First-principles data

hybrid DFT (HSE06) predicts that Rb4CuAlTe4 [I222] has a theoretical E_gap of 2.78 eV.
DFT (PBE) predicts that LaTa₄B₄C [Pmmn] has a theoretical E_gap of 0.00 eV.
hybrid DFT (HSE06) gives Ba₇O₄I₆ [C2/m] a theoretical E_gap of 2.45 eV.
DFT (PBE) predicts that LaLu(BO₃)₂ [P2₁/m] has a theoretical E_gap of 3.63 eV.
DFT (PBEsol) gives InAl3Sb4 [P-43m] a theoretical E_gap of 0.83 eV.
hybrid DFT (HSE06) gives bismuthinite (Bi₂S₃) [Pnma] a theoretical E_gap of 1.98 eV. Experimentally, Bi2S3 (Pnma) has a band gap of 1.3 eV (orthorhombic).
DFT (r2SCAN) predicts that AgCuCo [I4mm] (at 3 GPa) has a theoretical E_gap of 0.00 eV.
DFT (PBE) predicts that ordered In₀.₆Al₀.₄As₀.₈P₀.₂ [R3m] has a theoretical E_gap of 0.24 eV.
hybrid DFT (HSE06) predicts that CsPbF3 [R3c] has a theoretical E_gap of 4.48 eV.
hybrid DFT (HSE06) predicts that K₂C₂O₅ [Pmc2₁] has a theoretical E_gap of 6.76 eV.
DFT (LDA) gives ZB InP (under biaxial strain of +2% in the (111) plane, other dimensions fixed) a theoretical E_gap of 0.22 eV. As measured, unstrained InP (zinc-blende, F-43m) has a band gap of 1.29 eV.
DFT (PBE) predicts that LaRh₃Si [Pm3̄m] has a theoretical E_gap of 0.00 eV.
DFT (r2SCAN) gives Cr3RhN [Pm-3m] (no spin) a theoretical E_gap of 0.00 eV.
hybrid DFT (HSE06) gives pyrite-type SnO₂ a theoretical E_gap of 2.57 eV. Experiment gives SnO2 (P42/mnm) a band gap of 3.6 eV (0 K).
DFT (PBE) predicts that Ni₉Se₆S₂ [Fm3̄m] has a theoretical E_gap of 0.00 eV.
an optimally tuned hybrid with spin-orbit coupling gives YBiAl2Se6 [Pm] a theoretical E_gap of 1.92 eV.
DFT (LDA) gives Co₃NiSiGe [P3m1] a theoretical E_gap of 0.00 eV.
DFT (r2SCAN) predicts that ReP₂O₇ [P2₁] has a theoretical E_gap of 2.08 eV.
DFT (PBEsol) gives TiTa₂Ru₃ [P4/mmm] a theoretical E_gap of 0.00 eV.
HSE06@PBE predicts that LiBSiO₄ [I4̄] has a theoretical E_gap of 8.48 eV.
SCC-DFTB (tight binding) gives diamond cubic Si [Fd-3m] (at 4 GPa) a theoretical E_gap of 1.69 eV. Experimentally, Si (diamond structure, Fd-3m) at ambient pressure has a band gap of 1.12 eV.
PW91 gives TiVO₄ [Cmmm] (uniaxially strained by -0.5% along [001]) a theoretical E_gap of 0.00 eV.
HSEsol gives Y₂CdSe₄ [P2/m] a theoretical E_gap of 1.96 eV.
hybrid DFT (HSE06) predicts that Na₄BeP₂ [R3̄m] has a theoretical E_gap of 1.67 eV.